Simulation summary

crystal & symmetry & case & method & remark & result \\
\hline
Zn$_2$GaPN$_4$ & No. 82 & Ga-site Fe & the study of a defect (r2SCAN, along one configuration coordinate) & - & width of the defect's emission band at half its height, at 300 K 0.48 eV; defect's Huang-Rhys factor 5.2 \\
Sr-Ni compound SrNi$_5$ & No. 191 & - & r²SCAN & - & log moment slope with log volume 0.72; hydrostatic bulk modulus 126 GPa \\
barium uranium oxide Ba$_4$U$_3$O$_{10}$ & No. 5 & - & r2SCAN+U & - & magnetic moment 0.4 μB per atom \\
K$_2$Te(110) with a NiGe(101) overlayer & - & - & r2SCAN+rVV10 & this method failed a lab check: work of separation & work of separation 0.893 J/m² \\
EuPd2Cu3 & P6/mmm & - & r²SCAN & - & interband ε2 (0.5 eV) 67; interband ε2 (0.75 eV) 46; interband ε2 (1 eV) 32; interband ε2 (1.25 eV) 30; interband ε2 (1.5 eV) 21; interband ε2 (2 eV) 14 \\
Na$_2$Cu(CO$_3$)(PO$_4$) & No. 11 & - & r2SCAN shifted to the HSE06 gap & - & refractive index at 589 nm (at 13° from a) 1.96; refractive index at 589 nm (at 11° from c) 2.38; refractive index at 589 nm (along b) 2.72 \\
a-GeO$_2$ & - & electrons trapped by the film itself, mean over sites & HSE06 & this method missed its lab check; a learned potential made the glass & vertical level above valence band (charge -1 to 0) 2.89 eV; vertical level below conduction band (charge -1 to 0) 2.34 eV; vertical level above valence band (charge -2 to -1) 2.49 eV; vertical level below conduction band (charge -2 to -1) 2.73 eV \\
Na4Si3Ge & Pmm2 & -0.5% biaxial strain in the (010) plane & r²SCAN & - & longest distance from Na to its first shell of neighbours 3.803 Å; strain normal to the (010) plane 0.330 % \\